Calculated properties

C13H14N2O3S (space group P-1) was studied in r2SCAN+rVV10, where its energy of formation equals -0.2 eV/atom.